Calculations on KFe3(CO3)4 [C2] with r²SCAN+U yield an electron density of states mass of 20 m_e, an effective density of conduction states at 300 K of 2.2e+21 per cm³, a distance to the next conduction band of its spin of 0.06 eV, a hole mass of 45 m_e, a hole density of states mass of 17 m_e and an effective density of valence states at 300 K of 1.8e+21 per cm³.
With r2SCAN, we obtain for Li3Cr2PuSe6 [C2/m] an electron density of states mass of 1.3 m_e, an effective density of conduction states at 300 K of 3.9e+19 per cm³, a distance to the next conduction band of its spin of 0.03 eV, a distance to the conduction bottom of the other spin of 0.80 eV, a hole mass of 1.9 m_e and a hole density of states mass of 1.5 m_e.
Calculations on TlCd2F5 [Cmcm] with r2SCAN yield an electron density of states mass of 0.81 m_e, an effective density of conduction states at 300 K of 1.8e+19 per cm³, a distance to the next conduction band of 0.33 eV, a hole mass of 3.2 m_e, a hole density of states mass of 7.7 m_e and an effective density of valence states at 300 K of 5.4e+20 per cm³.
Calculations on Ca4AsS2Br [I4/mmm] with r²SCAN+rVV10 yield an electron density of states mass of 0.58 m_e, an effective density of conduction states at 300 K of 1.1e+19 per cm³, a distance to the next conduction band of 0.00 eV, a hole mass of 0.71 m_e, a hole density of states mass of 1.1 m_e and an effective density of valence states at 300 K of 3.1e+19 per cm³.
Calculations on PbCe2Br8 [C2/m] with r²SCAN+rVV10 yield an electron density of states mass of 35 m_e, an effective density of conduction states at 300 K of 5.3e+21 per cm³, a distance to the next conduction band of its spin of 0.01 eV, a hole density of states mass of 31 m_e, an effective density of valence states at 300 K of 4.4e+21 per cm³ and a distance to the next valence band of its spin of 0.00 eV.
With r²SCAN+rVV10, we obtain for NHS2O4F2 [P2_1] an electron density of states mass of 0.70 m_e, an effective density of conduction states at 300 K of 1.5e+19 per cm³, a distance to the next conduction band of 0.96 eV, a hole mass of 17 m_e, a hole density of states mass of 13 m_e and an effective density of valence states at 300 K of 1.2e+21 per cm³.
With r²SCAN+rVV10, we obtain for K3PuP2S8 [P21/c] an electron density of states mass of 11 m_e, an effective density of conduction states at 300 K of 9.8e+20 per cm³, a distance to the next conduction band of its spin of 0.09 eV, a hole mass of 18 m_e, a hole density of states mass of 6.7 m_e and an effective density of valence states at 300 K of 4.4e+20 per cm³.
Calculations on K3Y2UTe6 [C2/m] with r²SCAN+rVV10 yield an electron density of states mass of 0.82 m_e, an effective density of conduction states at 300 K of 1.9e+19 per cm³, a distance to the next conduction band of its spin of 0.23 eV, a distance to the conduction bottom of the other spin of 0.15 eV, a hole mass of 9.6 m_e and a hole density of states mass of 7.1 m_e.
Calculations on Cs2SnBr4Cl2 [C2/m] with r²SCAN+rVV10 yield an electron density of states mass of 0.79 m_e, an effective density of conduction states at 300 K of 1.8e+19 per cm³, a distance to the next conduction band of 3.46 eV, a hole mass of 1.9 m_e, a hole density of states mass of 7.4 m_e and an effective density of valence states at 300 K of 5e+20 per cm³.
With r²SCAN+rVV10, we obtain for RbCdScSe3 [P2_1/m] an electron density of states mass of 2.2 m_e, an effective density of conduction states at 300 K of 8.1e+19 per cm³, a distance to the next conduction band of 0.19 eV, a hole mass of 1.0 m_e, a hole density of states mass of 1.8 m_e and an effective density of valence states at 300 K of 6.1e+19 per cm³.
Calculations on NaClF2 [P63/mmc] with r2SCAN yield an electron density of states mass of 1.2 m_e, an effective density of conduction states at 300 K of 3.2e+19 per cm³, a distance to the next conduction band of 0.76 eV, a hole mass of 4.1 m_e, a hole density of states mass of 6.4 m_e and an effective density of valence states at 300 K of 4e+20 per cm³.
Calculations on FeP2O7 [P-1] with r²SCAN+U yield an electron density of states mass of 19 m_e, an effective density of conduction states at 300 K of 2e+21 per cm³, a distance to the next conduction band of its spin of 0.04 eV, a hole mass of 6.1 m_e, a hole density of states mass of 7.4 m_e and an effective density of valence states at 300 K of 5.1e+20 per cm³.
Calculations on BaGa2GeO6 [C2/c] with r2SCAN yield an electron density of states mass of 0.38 m_e, an effective density of conduction states at 300 K of 5.9e+18 per cm³, a distance to the next conduction band of 1.93 eV, a hole mass of 4.1 m_e, a hole density of states mass of 5.2 m_e and an effective density of valence states at 300 K of 3e+20 per cm³.
With r²SCAN+rVV10, we obtain for RbTlSe5 [Cm] an electron density of states mass of 0.66 m_e, an effective density of conduction states at 300 K of 1.3e+19 per cm³, a distance to the next conduction band of 0.86 eV, a hole mass of 0.57 m_e, a hole density of states mass of 0.66 m_e and an effective density of valence states at 300 K of 1.3e+19 per cm³.
Calculations on C3H14Cl5N [Cc] with r²SCAN+rVV10 yield an electron density of states mass of 0.63 m_e, an effective density of conduction states at 300 K of 1.2e+19 per cm³, a distance to the next conduction band of 0.49 eV, a hole mass of 12 m_e, a hole density of states mass of 13 m_e and an effective density of valence states at 300 K of 1.2e+21 per cm³.
Calculations on Sr9As4S15 [R3m] with r²SCAN+rVV10 yield an electron density of states mass of 2.0 m_e, an effective density of conduction states at 300 K of 7e+19 per cm³, a distance to the next conduction band of 0.31 eV, a hole mass of 3.6 m_e, a hole density of states mass of 6.5 m_e and an effective density of valence states at 300 K of 4.1e+20 per cm³.